{"formula": "Cr3CP", "sg": "Cmcm", "xc": "r²SCAN", "net magnetic moment [μB/atom]": 0.0}
{"formula": "Cu3 Sb1 Se4", "sg": "Pc, monoclinic", "xc": "r²SCAN", "density of states within about 0.4 eV of the Fermi level [states/eV per atom]": 0.519, "energy relative to the I-42m order [meV/atom]": 60.75}
{"formula": "Cr2AlC(0001) [P63/mmc]/LuTaO4(010) [P2/c]", "xc": "r²SCAN+rVV10", "shortest distance across [Å]": 1.91, "interface dipole [eV]": 0.32}
{"formula": "Co-Ni-Ag-Al compound Co3NiAg2Al15", "sg": "Cm, monoclinic", "xc": "MACE-MPA-0 (machine-learned potential)", "shear modulus (Hill average) [GPa]": 37.42, "Young's modulus (Hill average) [GPa]": 99.66, "highest zone-centre vibration of the computed cell [cm⁻¹]": 296.1, "energy of mixing from CoNiAl5 and CoAgAl5 in the R3m structure [meV/atom]": 13.09, "Poisson's ratio (Hill average)": 0.332, "longitudinal speed of sound in a polycrystal [km/s]": 5.718}